{"formula": "LaYRu6Si4", "sg": "P6/mmm, hexagonal", "xc": "revTPSS", "remark": "doubtful: it includes the strain energy of another functional's geometry", "energy of mixing from YRu3Si2 and LaRu3Si2 in the P6/mmm structure [meV/atom]": 6.574}